Calculated properties

When Ba₄ZrO₆ (space group R3̄c) is calculated with AMSET without the carriers' screening of phonons (r2SCAN's bands fitted to HSE06's, with spin-orbit coupling), the μp at 900 K from AMSET is 0.0 cm²/Vs, the (S²σ)_max for hole doping (AMSET, T = 900 K) is 0.9 μW/(cm K²), the Seebeck coefficient calculated with AMSET at 900 K and a hole concentration of 10¹⁹ cm⁻³ is 542 uV/K, the dimensionless figure of merit at 900 K, optimized over hole concentration, for an assumed phonon thermal conductivity is 0.07, the hole drift mobility along the second-best axis at T = 900 K from AMSET is 0.0 cm²/Vs and the inverse hole lifetime due to polar phonons in the impurity-free crystal at 900 K is 1274.5 per ps.